formula; space group; functional; calculated minimum direct energy gap [eV]; calculated Eg (with SOC) [eV]
NaBrO4·H2O; C2/c; hybrid DFT (HSE06); 5.68; 5.67